Computed values

Within r²SCAN+DMFT at 600 K with a fixed double counting, orthorhombic V3GaC (space group No. 63) is found to have a magnetic-ion PDOS normalized to the total DOS at the poorer DMFT gap edge (0 when the gap is absent or determined by a wide band) of 0.00 % and an electronic heat capacity coefficient by DMFT of 7.10 mJ/(mol K²).
Within PBEsol+DMFT at 600 K with a fixed double counting, hexagonal Ti5P3 (space group No. 193) is found to have a magnetic-ion PDOS normalized to the total DOS at the poorer DMFT gap edge (0 when the gap is absent or determined by a wide band) of 0.00 % and an electronic heat capacity coefficient by DMFT of 24.64 mJ/(mol K²).
orthorhombic Mg8NiIn2 (space group No. 71) was studied in r²SCAN+DMFT at 600 K with a fixed double counting, where its magnetic-ion PDOS normalized to the total DOS at the poorer DMFT gap edge (0 when the gap is absent or determined by a wide band) equals 0.00 % and its electronic heat capacity coefficient by DMFT equals 11 mJ/(mol K²).
Within PBEsol+DMFT at 600 K with a fixed double counting, orthorhombic GdNi2Ga (space group No. 62) (double counting: fixed, bands: pbesol, kelvin: 600) is found to have a magnetic-ion PDOS normalized to the total DOS at the poorer DMFT gap edge (0 when the gap is absent or determined by a wide band) of 0.00 % and an electronic heat capacity coefficient by DMFT of 7.40 mJ/(mol K²).
cubic V6PS (space group No. 200) (double counting: fixed, bands: pbesol, kelvin: 600) was studied in PBEsol+DMFT at 600 K with a fixed double counting, where its magnetic-ion PDOS normalized to the total DOS at the poorer DMFT gap edge (0 when the gap is absent or determined by a wide band) equals 0.00 % and its electronic heat capacity coefficient by DMFT equals 11.2 mJ/(mol K²).
Within PBEsol+DMFT at 600 K with a fixed double counting, orthorhombic Hf3Co2Si3 (space group No. 63) is found to have a magnetic-ion PDOS normalized to the total DOS at the poorer DMFT gap edge (0 when the gap is absent or determined by a wide band) of 0.00 % and an electronic heat capacity coefficient by DMFT of 22.4 mJ/(mol K²).
SrNi2P4 (space group Fddd) was studied in PBEsol+DMFT at 600 K with a fixed double counting, where its magnetic-ion PDOS normalized to the total DOS at the poorer DMFT gap edge (0 when the gap is absent or determined by a wide band) equals 0.00 % and its electronic heat capacity coefficient by DMFT equals 7 mJ/(mol K²).
trigonal PdTe5 (space group No. 164) (double counting: fixed, bands: pbesol, kelvin: 600) was studied in PBEsol+DMFT at 600 K with a fixed double counting, where its magnetic-ion PDOS normalized to the total DOS at the poorer DMFT gap edge (0 when the gap is absent or determined by a wide band) equals 0.00 % and its electronic heat capacity coefficient by DMFT equals 5.04 mJ/(mol K²).
Within PBEsol+DMFT at 600 K with a fixed double counting, tetragonal Fe3B2 (space group No. 127) is found to have a magnetic-ion PDOS normalized to the total DOS at the poorer DMFT gap edge (0 when the gap is absent or determined by a wide band) of 0.00 % and an electronic heat capacity coefficient by DMFT of 104.5 mJ/(mol K²).
Within PBEsol+DMFT at 600 K with a fixed double counting, orthorhombic HfNb2C2 (space group No. 71) is found to have a magnetic-ion PDOS normalized to the total DOS at the poorer DMFT gap edge (0 when the gap is absent or determined by a wide band) of 0.00 % and an electronic heat capacity coefficient by DMFT of 3.495 mJ/(mol K²).
Within r²SCAN+DMFT at 600 K with a fixed double counting, orthorhombic HfTiZnN (space group No. 63) is found to have a magnetic-ion PDOS normalized to the total DOS at the poorer DMFT gap edge (0 when the gap is absent or determined by a wide band) of 0.00 % and an electronic heat capacity coefficient by DMFT of 4.44 mJ/(mol K²).
Within PBEsol+DMFT at 600 K with a fixed double counting, orthorhombic Hf3Ni4As4 (space group No. 71) (double counting: fixed, bands: pbesol, kelvin: 600) is found to have a magnetic-ion PDOS normalized to the total DOS at the poorer DMFT gap edge (0 when the gap is absent or determined by a wide band) of 0.00 % and an electronic heat capacity coefficient by DMFT of 10.9 mJ/(mol K²).
Within r²SCAN+DMFT at 600 K with a fixed double counting, cubic Sc4MgMn (space group No. 216) (double counting: fixed, bands: r2scan, kelvin: 600) is found to have a magnetic-ion PDOS normalized to the total DOS at the poorer DMFT gap edge (0 when the gap is absent or determined by a wide band) of 0.00 % and an electronic heat capacity coefficient by DMFT of 40.2 mJ/(mol K²).
Within PBEsol+DMFT at 600 K with a fixed double counting, hexagonal Nb4GaC2 (space group No. 194) (double counting: fixed, bands: pbesol, kelvin: 600) is found to have a magnetic-ion PDOS normalized to the total DOS at the poorer DMFT gap edge (0 when the gap is absent or determined by a wide band) of 0.00 % and an electronic heat capacity coefficient by DMFT of 11.095 mJ/(mol K²).
V4AlC3 MAX phase (space group No. 194) was studied in r²SCAN+DMFT at 600 K with a fixed double counting, where its magnetic-ion PDOS normalized to the total DOS at the poorer DMFT gap edge (0 when the gap is absent or determined by a wide band) equals 0.00 % and its electronic heat capacity coefficient by DMFT equals 8.16 mJ/(mol K²).
Within PBEsol+DMFT at 600 K with a fixed double counting, tetragonal Co2CuAl3 (space group No. 123) (double counting: fixed, bands: pbesol, kelvin: 600) is found to have a magnetic-ion PDOS normalized to the total DOS at the poorer DMFT gap edge (0 when the gap is absent or determined by a wide band) of 0.00 % and an electronic heat capacity coefficient by DMFT of 8.4 mJ/(mol K²).
monoclinic Ca3LaNi2 (space group No. 12) was studied in r²SCAN+DMFT at 600 K with a fixed double counting, where its magnetic-ion PDOS normalized to the total DOS at the poorer DMFT gap edge (0 when the gap is absent or determined by a wide band) equals 0.00 % and its electronic heat capacity coefficient by DMFT equals 11.82 mJ/(mol K²).
orthorhombic La3Co2Sn7 (space group No. 65) was studied in PBEsol+DMFT at 600 K with a fixed double counting, where its magnetic-ion PDOS normalized to the total DOS at the poorer DMFT gap edge (0 when the gap is absent or determined by a wide band) equals 0.00 % and its electronic heat capacity coefficient by DMFT equals 23.0 mJ/(mol K²).
Within r²SCAN+DMFT at 600 K with a fixed double counting, trigonal MgCo2Be8Si (space group No. 156) (double counting: fixed, bands: r2scan, kelvin: 600) is found to have a magnetic-ion PDOS normalized to the total DOS at the poorer DMFT gap edge (0 when the gap is absent or determined by a wide band) of 0.00 % and an electronic heat capacity coefficient by DMFT of 1 mJ/(mol K²).
orthorhombic Hf2Ni3Ga5 (space group No. 36) was studied in PBEsol+DMFT at 600 K with a fixed double counting, where its magnetic-ion PDOS normalized to the total DOS at the poorer DMFT gap edge (0 when the gap is absent or determined by a wide band) equals 0.00 % and its electronic heat capacity coefficient by DMFT equals 9 mJ/(mol K²).
tetragonal Nb7V (space group No. 139) was studied in PBEsol+DMFT at 600 K with a fixed double counting, where its magnetic-ion PDOS normalized to the total DOS at the poorer DMFT gap edge (0 when the gap is absent or determined by a wide band) equals 0.00 % and its electronic heat capacity coefficient by DMFT equals 34.88 mJ/(mol K²).
Within r²SCAN+DMFT at 600 K with a fixed double counting, cubic Ti7TaC8 (space group No. 225) is found to have a magnetic-ion PDOS normalized to the total DOS at the poorer DMFT gap edge (0 when the gap is absent or determined by a wide band) of 0.00 % and an electronic heat capacity coefficient by DMFT of 6 mJ/(mol K²).
Within r²SCAN+DMFT at 600 K with a fixed double counting, orthorhombic V4AlSn (space group No. 65) is found to have a magnetic-ion PDOS normalized to the total DOS at the poorer DMFT gap edge (0 when the gap is absent or determined by a wide band) of 0.00 % and an electronic heat capacity coefficient by DMFT of 12.18 mJ/(mol K²).
Within r²SCAN+DMFT at 600 K with a fixed double counting, hexagonal Co3N (space group No. 182) is found to have a magnetic-ion PDOS normalized to the total DOS at the poorer DMFT gap edge (0 when the gap is absent or determined by a wide band) of 0.00 % and an electronic heat capacity coefficient by DMFT of 40.4 mJ/(mol K²).
Within r²SCAN+DMFT at 600 K with a fixed double counting, Ti3Sn (space group Pm-3m) is found to have a magnetic-ion PDOS normalized to the total DOS at the poorer DMFT gap edge (0 when the gap is absent or determined by a wide band) of 0.00 % and an electronic heat capacity coefficient by DMFT of 11.68 mJ/(mol K²).
orthorhombic Nb2V10Au3Hg (space group No. 42) (double counting: fixed, bands: r2scan, kelvin: 600) was studied in r²SCAN+DMFT at 600 K with a fixed double counting, where its magnetic-ion PDOS normalized to the total DOS at the poorer DMFT gap edge (0 when the gap is absent or determined by a wide band) equals 0.00 % and its electronic heat capacity coefficient by DMFT equals 112 mJ/(mol K²).
orthorhombic TiV2C2 (space group No. 71) was studied in r²SCAN+DMFT at 600 K with a fixed double counting, where its magnetic-ion PDOS normalized to the total DOS at the poorer DMFT gap edge (0 when the gap is absent or determined by a wide band) equals 0.00 % and its electronic heat capacity coefficient by DMFT equals 4.65 mJ/(mol K²).
Within r²SCAN+DMFT at 600 K with a fixed double counting, NbV5AuSn (space group Pmm2) (double counting: fixed, bands: r2scan, kelvin: 600) is found to have a magnetic-ion PDOS normalized to the total DOS at the poorer DMFT gap edge (0 when the gap is absent or determined by a wide band) of 0.00 % and an electronic heat capacity coefficient by DMFT of 53.6 mJ/(mol K²).
As measured, Pt0.5Ni0.5 (alloy, disordered fcc, Fm-3m) has a Sommerfeld coefficient of 12.81 mJ/(mol K²) (polycrystal, disordered, low-temperature specific heat). Within PBEsol+DMFT at 600 K with a fixed double counting, rhombohedral NiPt (space group No. 166) (double counting: fixed, bands: pbesol, kelvin: 600) is found to have a magnetic-ion PDOS normalized to the total DOS at the poorer DMFT gap edge (0 when the gap is absent or determined by a wide band) of 0.00 % and an electronic heat capacity coefficient by DMFT of 20.8 mJ/(mol K²).
Within PBEsol+DMFT at 600 K with a fixed double counting, V3Co2NiSi3 (space group Amm2) (double counting: fixed, bands: pbesol, kelvin: 600) is found to have a magnetic-ion PDOS normalized to the total DOS at the poorer DMFT gap edge (0 when the gap is absent or determined by a wide band) of 0.00 % and an electronic heat capacity coefficient by DMFT of 39.6 mJ/(mol K²).
Mn2Al3 (space group P4132) was studied in PBEsol+DMFT at 600 K with a fixed double counting, where its magnetic-ion PDOS normalized to the total DOS at the poorer DMFT gap edge (0 when the gap is absent or determined by a wide band) equals 0.00 % and its electronic heat capacity coefficient by DMFT equals 12.0 mJ/(mol K²).
trigonal Ti5Te6 (space group No. 164) was studied in r²SCAN+DMFT at 600 K with a fixed double counting, where its magnetic-ion PDOS normalized to the total DOS at the poorer DMFT gap edge (0 when the gap is absent or determined by a wide band) equals 0.00 % and its electronic heat capacity coefficient by DMFT equals 45 mJ/(mol K²).